{"formula": "B2Ba2NiO6", "sg": "C2/m", "case": "temperature: 600 K", "xc": "r2SCAN+U", "frequency at which the normalised accumulated lattice thermal conductivity reaches 50% [cm-1]": 64, "frequency at which the normalised accumulated lattice thermal conductivity reaches 90% [cm-1]": 252}
{"formula": "Cd2CuTi2Zr", "sg": "I4/mmm", "xc": "GGA-PBEsol", "B_0 [GPa]": 110}
{"formula": "InMn4NiSe8", "sg": "F-43m", "xc": "HSE", "remark": "doubtful", "maximum local spin moment [μ_B]": 4.164}
{"formula": "Al2Cu2SeTe3", "sg": "C2", "case": "Al vacancy, optimal growth conditions for forming the defect", "xc": "r2SCAN+rVV10 with HSE06 band edges", "remark": "further charges may be stable", "formation energy with the Fermi level at midgap [eV]": 1.24}
{"formula": "CuIr2Sr2", "sg": "Immm", "xc": "r²SCAN", "formation energy from the elements [eV per atom]": -0.28}
{"formula": "AlGaN2", "sg": "P3m1", "xc": "r²SCAN", "largest component of the Pockels tensor [pm/V]": 1.37, "largest EO figure of merit n³r [pm/V]": 14.7, "highest n³r normalized by the relative permittivity in the field direction [pm/V]": 1.52}
{"formula": "O6PaPuRb", "sg": "Imma", "xc": "r²SCAN", "absolute local spin moment on Pu including SOC [μ_B]": 1.88}
{"formula": "CuMoNbZr", "sg": "F-43m", "xc": "GGA-PBEsol", "intrinsic resistivity at 300 K [micro-ohm cm]": 27.6}
{"formula": "Ga2Ge2O7", "sg": "C2/c", "xc": "r²SCAN", "stabilisation energy of the self-trapped hole relative to the delocalised hole [eV]": 1.02, "energy of the self-trapped hole level above the valence band maximum [eV]": 2.58}
{"formula": "Rb2Se5U2", "sg": "Cmce", "xc": "r2SCAN+rVV10", "μ_0M_s [T]": 0.18}
{"formula": "F8Fr6Pb", "sg": "R-3", "xc": "r²SCAN", "EFG V_zz (Fr) [×10²¹ V/m²]": -8.47, "asymmetry parameter η of the Fr EFG tensor": 0.97, "EFG V_zz (Pb) [×10²¹ V/m²]": 0.98, "asymmetry parameter η of the Pb EFG tensor": 0.00}
{"formula": "C16H24Br2N4O2S2", "sg": "P-1", "xc": "r2SCAN+rVV10", "average Bader volume of C [Å3]": 9.8, "average Bader volume of H [Å3]": 5.0, "average Bader volume of O [Å3]": 19.2, "average Bader volume of N [Å3]": 13.4, "average Bader volume of S [Å3]": 23.6, "average Bader volume of Br [Å3]": 41.2}